DFT results

Formula  Space group  Method  Cell volume [Å³]  Number of atoms in the cell
monoclinic RhAl (rhodium aluminide)  P2/m  rev-vdW-DF2  83.59  6